DFT results

Q: What does r2SCAN give for P2Pd in Pa-3 (evaluated at temperature T = 300 K)?
A: The 100 × F_cubic/F_harmonic at classical thermal displacements is 12, the 4ph percentage of the scattering rate of heat-carrying modes is 3 and the 100 × κ_C/(κ_P + κ_C) is 0.00.

Task: estimate the r2SCAN+rVV10 result for La4N2Te2S in C2/m (at 300 K).
Answer: 100 × F_cubic/F_harmonic at classical thermal displacements 15, 4ph percentage of the scattering rate of heat-carrying modes 7 and 100 × κ_C/(κ_P + κ_C) 3

Q: What does r2SCAN give for As2CaMn2 in P-3m1 (evaluated at temperature T = 300 K)?
A: The 100 × F_cubic/F_harmonic at classical thermal displacements is 20, the 4ph percentage of the scattering rate of heat-carrying modes is 7 and the 100 × κ_C/(κ_P + κ_C) is 1.

Task: estimate the r2SCAN+rVV10 result for AlInTe3 in Cc (evaluated at temperature T = 600 K).
Answer: 100 × F_cubic/F_harmonic at classical thermal displacements 27, 4ph percentage of the scattering rate of heat-carrying modes 18 and 100 × κ_C/(κ_P + κ_C) 6